Within DFT-LDA, Ba4AgP (space group P2/m) is found to have an average DOS within approximately ±0.4 eV of the Fermi level of 0.847 states/eV per atom.
Within HSE, ScInGa2S6 (space group Imm2) is found to have a formation enthalpy of -0.97 eV per atom.
Within DFT-LDA, the cadmium mercury zinc selenide Cd2Hg2ZnSe5 (space group I-4m2) (remark: doubtful: it includes the strain energy of another functional's geometry) is found to have a formation enthalpy of -0.39 eV per atom.
Within r2SCAN+U, AgCoPO4 (space group I-4) is found to have a calculated energy gap of 2.32 eV.
the yttrium indium telluride YInTe2 (space group P2/m) was studied in r2SCAN+rVV10 shifted to the HSE06 gap, where its zero-frequency electronic refractive index equals 3.21, its high-frequency dielectric constant ε∞ equals 10.3, its refractive index at 589 nm equals 4.10, its long-wavelength birefringence equals 0.406, its optical birefringence at 589 nm equals 1.008 and its direct optical absorption onset E_onset at 1 μm⁻¹ equals 1.67 eV.
SrCa2ZnO4 (space group Cmcm) was studied in r²SCAN, where its shear modulus μ equals 59.2 GPa, its modulus of elasticity equals 150 GPa, its negative ratio of transverse to axial strain equals 0.27, its calculated density equals 4.38 g/cm³, its inverse volume compressibility equals 107 GPa and its universal anisotropy factor AU equals 0.48.
Within r²SCAN, an isolated Al solute atom in barium titanium copper arsenide BaTiCuAs2 (space group I-4m2) (remark: it replaces Ti) is found to have a solution energy E_sol at solute saturation of 0.16 eV and a solute-induced volume change of -0.5 Å³ per solute atom.
Ca3Ni2As3 (space group Cmcm) was studied in r²SCAN, where its nickel electric field gradient (Vzz) equals 2.90 ×10²¹ V/m², its quadrupole asymmetry parameter for nickel equals 0.71, its Ni quadrupolar coupling constant CQ (absolute value) equals 11.4 MHz and its maximum nickel nuclear quadrupole resonance (NQR) frequency equals 6.14 MHz.
Mg2CuSn (space group P21/m) was studied in r²SCAN, where its R(450 nm) equals 65 %, its R(550 nm) equals 64 %, its R(633 nm) equals 64 % and its R(650 nm) equals 64 %.
Within r²SCAN, scandium hydroxide (space group R-3) is found to have a calculated Eg (direct) of 5.73 eV.
Within r2SCAN+rVV10, La4 N2 Te3 (space group Pnma) is found to have an elastic modulus c11 of 93.9 GPa, an elastic modulus c12 of 27.3 GPa, an elastic modulus c13 of 37.6 GPa, an elastic modulus c22 of 95.9 GPa, an elastic modulus c23 of 35.3 GPa and an elastic modulus c33 of 93.8 GPa.
Ag3TaSe3S (space group R3m) was studied in HSE, where its calculated energy gap equals 2.49 eV.
Within r²SCAN, Ti3Ag2In3 intermetallic (space group Immm) is found to have an average Bader volume of Ti of 13.6 Å3, an average Bader volume of Ag of 20.1 Å3 and an average Bader volume of In of 22.6 Å3.
Within r2SCAN+U+rVV10, the silver copper palladium chloride AgCu2PdCl8 (space group P2/m) is found to have a calculated energy gap of 0.08 eV.
1T-NbS2 (space group P-3m1) was studied in r2SCAN+rVV10, where its average Bader volume of Nb equals 12.1 Å3 and its average Bader volume of S equals 23.1 Å3.
Within r²SCAN, the rubidium potassium copper fluoride RbK2CuF8 (space group P2/m) is found to have a rubidium electric field gradient (Vzz) of 5.37 ×10²¹ V/m², a quadrupole asymmetry parameter for rubidium of 0.67, a Rb quadrupolar coupling constant CQ (absolute value) of 17.3 MHz, a maximum rubidium nuclear quadrupole resonance (NQR) frequency of 9.29 MHz, a potassium electric field gradient (Vzz) of 1.35 ×10²¹ V/m² and a quadrupole asymmetry parameter for potassium of 0.14.
the hafnium zirconium sulfide HfZr3S8 (space group R-3m) was studied in r2SCAN+rVV10, where its E_hull equals 8 meV/atom, its cohesive energy of the solid equals 5.89 eV per atom, its calculated density equals 4.21 g/cm³ and its DFT+SOC formation energy equals -1.790 eV per atom.
Within r2SCAN with HSE06 band edges, S replacing O in O4 Se3 Sr4 (space group Pm) (Wyck. 1b, frac. coords. 0.67 0.5 0.33) (remark: further charges may be stable) is found to have a (+1/0) charge transition level above the VBM of 0.84 eV and a (+1/0) charge transition level below the CBM of 2.51 eV.
the magnesium molybdenum silicide MgMo2Si2 (space group P4/mbm) was studied in PET-OMAD-S (machine-learned potential), where its GH equals 111.0 GPa, its Hill Young's modulus EH equals 274.7 GPa, its C11 equals 292.7 GPa, its C12 equals 108.8 GPa, its C13 equals 106.3 GPa and its C33 equals 339.4 GPa.
Within HSE06 + spin-orbit coupling, electron transport in cesium silver tantalum sulfide Cs2AgTaS4 (space group Fddd) is found to have a thermopower S with 1e+18 carriers/cm³ at 900 K of -747 uV/K, a thermopower S with 1e+19 carriers/cm³ at 900 K of -548 uV/K, a thermopower S with 1e+20 carriers/cm³ at 900 K of -350 uV/K and a thermopower S with 1e+21 carriers/cm³ at 900 K of -157 uV/K.
Within r2SCAN+DMFT at 600 K, alpha-manganese dioxide (double counting: following, kelvin: 600) is found to have a minimum of the magnetic-ion character at the VBM and at the CBM (DMFT, 0 if gapless or if the gap is set by a wide band) of 56 %.
NiAs-type PtSn (space group P63/mmc) was studied in GGA-PBEsol, where its shear modulus μ equals 48 GPa and its modulus of elasticity equals 131 GPa.
Within HSE, Ag1 Cu1 Si1 Te4 Zn1 (space group I-4) is found to have a formation enthalpy of -0.28 eV per atom.
Cr2 H6 In3 O14 Rb1 (space group R-3m) was studied in r²SCAN, where its rms thermal displacement of O atoms parallel to c at 298 K equals 0.120 Å, its r.m.s. amplitude of thermal vibration of O transverse to the c-axis at T = 298 K equals 0.124 Å, its rms thermal displacement of H atoms parallel to c at 298 K equals 0.203 Å and its r.m.s. amplitude of thermal vibration of H transverse to the c-axis at T = 298 K equals 0.153 Å.
Within r²SCAN, AgAu2In2 (space group Pmmn) is found to have a density of states at the Fermi energy including spin-orbit interaction of 0.31 per eV per atom.
Within r²SCAN, CsVF6 (space group R-3m) is found to have an E_hull of 11 meV/atom, a cohesive energy of the solid of 4.43 eV per atom and a calculated density of 3.50 g/cm³.
the actinium cobalt osmium oxide AcCoOsO6 (space group P312) was studied in r2SCAN+U, where its net magnetization equals 0.19 T and its P(EF) equals 100 %.
the vanadium selenide V2Se (space group P4/nmm) was studied in DFT-LDA, where its average DOS within approximately ±0.4 eV of the Fermi level equals 0.812 states/eV per atom.
Within r²SCAN, Cd2 Hg1 Se2 Te1 (space group Imm2) is found to have a mean atomic volume of 31.0 Å³ per atom.
the rubidium copper cobalt fluoride Rb2Cu3CoF12 (space group C2/m) was studied in r2SCAN+U, where its NN Co–F separation equals 1.83 Å, its NN Cu–F separation equals 1.89 Å and its NN Rb–F separation equals 2.91 Å.
A Zr antisite on the Sr site in tetragonal SZO (space group I4/mcm) was studied in r2SCAN with HSE06 band edges (remark: further charges may be stable; The perfect crystal gains by a distortion that a defect or a carrier set off in another calculation, so it is probably unstable at 0 K, and these numbers are for the undistorted form), where its zero-phonon transition energy for hole capture by the q = +1 defect equals 4.50 eV, its Franck–Condon shift for hole capture at charge +1 equals 1.04 eV, its mean energy of the phonons coupled to hole capture by a centre of charge +1 equals 56 meV, its Huang–Rhys factor (lower bound) for hole capture in the +1 charge state equals 18.5, its classical activation barrier to radiationless hole capture at a centre of charge +1 equals 2.86 eV and its emission maximum assuming radiative hole capture by a center of charge +1 equals 3.46 eV.
SmPdAl intermetallic (space group Pnma) was studied in r²SCAN, where its unscreened plasma frequency equals 3.14 eV, its RMS Fermi velocity equals 4.08 ×10⁵ m/s, its electrical resistivity times electron MFP equals 22.3 ×10⁻¹⁶ Ω m², its minimum plasma energy ħω_p equals 2.59 eV, its highest plasma frequency ωp in any direction equals 3.56 eV and its product of bulk resistivity and mean free path (ρ0λ) along the optimal axis equals 19.3 ×10⁻¹⁶ Ω m².